Calculated properties

According to HSE06, Fe substituting for Ga in amorphous Ga2O3 (mean over sites) (remark: this method failed its lab check; a learned potential made the glass) has an effective correlation energy U_eff at q = 0 of 2.36 eV.
At the HSE06 level, Cr on In's site in amorphous InGaZnO4 (mean over sites) (remark: this method failed its lab check; a learned potential made the glass) shows an effective correlation energy U_eff at q = +1 of 1.18 eV and an effective correlation energy U_eff at q = 0 of 1.63 eV.
At the HSE06 level, As substituting for Si in amorphous La2Si2O7 (mean over sites) (remark: this method failed its lab check; a learned potential made the glass) shows an effective correlation energy U_eff at q = 0 of -1.56 eV.
At the HSE06 level, C on Si's site in amorphous Al2SiO5 (mean over sites) (remark: this method failed its lab check; a learned potential made the glass; HSE06 spreads holes too much in silica) shows an effective correlation energy U_eff at q = -1 of -1.92 eV.
At the HSE06 level, the H interstitial in amorphous Nb2O5 (mean over sites) (remark: this method failed its lab check; a learned potential made the glass; only 2 of 6 sites gave a value) shows an effective correlation energy U_eff at q = 0 of 0.17 eV.
According to HSE06, the C interstitial in amorphous Y2O3 (mean over sites) (remark: this method failed its lab check; a learned potential made the glass) has an effective correlation energy U_eff at q = -3 of -0.50 eV.
At the HSE06 level, electrons trapped by the film itself in amorphous SiO2 (mean over sites) (remark: this method failed its lab check; a learned potential made the glass; HSE06 spreads holes too much in silica) shows an effective correlation energy U_eff at q = -1 of -0.98 eV.
At the HSE06 level, O on N's site in amorphous Al3O3N (mean over sites) (remark: this method failed its lab check in oxides; a learned potential made the glass; only 1 of 6 sites gave a value) shows an effective correlation energy U_eff at q = 0 of -0.33 eV.